Within PET-MAD-S 1.6 (machine-learned potential), ordered In₀.₂Ga₀.₈As₀.₄Sb₀.₆ [R3m] is found to have a volume of the unit cell (hexagonal axes, 30 atoms) of 827.6 Å³.

BaAs₂F₈ [C2/m] was studied in r2SCAN+D3(BJ), where its unit cell volume (Z = 2) equals 322.1 Å³.